DFT results

With r2SCANh, we obtain for Mg6RbSe6Br (space group Imm2) a conventional cell volume (28 atoms) of 781.5 Å³. With DFT (r2SCAN), we obtain for Be2Cd3Te5 (space group Imm2) a conventional cell volume of 593.3 Å³ and a number of formula units Z of 2. Calculations on AlGaHf2 (space group Fm-3m) with DFT (LDA) yield a conventional cell volume of 282.9 Å³, a number of formula units Z of 4 and a volume per atom of 17.68 Å³. With DFT-PBEsol, we obtain for CoIr (space group R-3m) a conventional cell volume (hexagonal axes) of 74.78 Å³ and a number of formula units Z of 3. With rigid-ion Morse (force field), we obtain for MgGe2O5 (space group C2/c) a conventional cell volume of 364.5 Å³ and a number of formula units Z of 4. Calculations on Pt2YbSr2 (space group P-3m1) with DFT-PBE yield a conventional cell volume of 141.6 Å³ and a number of formula units Z of 1. With r2SCAN+rVV10, we obtain for YAl3C3 (space group P63/mmc) a conventional cell volume of 174.4 Å³ and a number of formula units Z of 2. Calculations on Ba4Bi2O (space group I4mm) with hybrid DFT (HSE06) yield a conventional cell volume of 527.7 Å³ and a number of atoms in the cell of 14. With DFT (r2SCAN), we obtain for MoHf3N6 (space group Pnma) a conventional cell volume of 532.8 Å³, a number of formula units Z of 4 and a volume per atom of 13.32 Å³. Calculations on Nb4MgNa2O8 (space group R-3m) with hybrid DFT (HSE06) yield a conventional cell volume (hexagonal axes) of 1019 Å³ and a number of atoms in the cell of 90. With DFT-PBEsol, we obtain for Pb3Ca2O8 (space group C2/m) a conventional cell volume of 395.9 Å³ and a number of formula units Z of 2. Calculations on Be2Nd2SiO7 (space group P-421m) with DFT (r2SCAN) yield a conventional cell volume (24 atoms) of 270.2 Å³.